Computed values

F-43m InP(110) on F-43m CuI(110) by r2SCAN+rVV10 => reversible work per unit area to separate the interface into two free surfaces 1.07 J/m2, shortest interatomic distance across the interface 2.20 Å, interface dipole energy 0.04 eV
tetragonal Pt$_3$TaMg$_2$ (P4/mmm) by HSE06 => theoretical band gap E$_g$ 0.00 eV
Fe7Si (I4/mmm), (100) surface, 9.8 Å film by PBEsol => mean density of states in a window of roughly ±0.2 eV centred on E$_F$ 0.962 states/eV per atom, spin polarisation near the Fermi level -0.71 %, maximum spin magnetic moment on a single atom 2.537 μB
tetragonal ordered MnCoNiIn$_{0.5}$Al$_{0.5}$ (P$\bar{4}$m2) by r²SCAN => N(E$_F$) 0.27 per eV per atom